{"formula": "Al3Zr3C5", "sg": "P6_3/mmc", "xc": "r²SCAN", "remark": "has imaginary modes; without LO-TO splitting", "maximum zone-center phonon frequency (no LO-TO splitting) [cm⁻¹]": 790}
{"formula": "TiIrRhCd", "sg": "I-4m2", "case": "on the lattice of TiIrRhIn", "xc": "r²SCAN", "remark": "without LO-TO splitting", "maximum zone-center phonon frequency (no LO-TO splitting) [cm⁻¹]": 224}
{"formula": "HfRhIrSn", "sg": "F-43m", "xc": "PBEsol", "remark": "without LO-TO splitting", "maximum zone-center phonon frequency (no LO-TO splitting) [cm⁻¹]": 163}
{"formula": "Al2AgTi", "sg": "P4mm", "xc": "PET-OMat-S (machine-learned potential)", "remark": "without LO-TO splitting", "maximum zone-center phonon frequency (no LO-TO splitting) [cm⁻¹]": 298}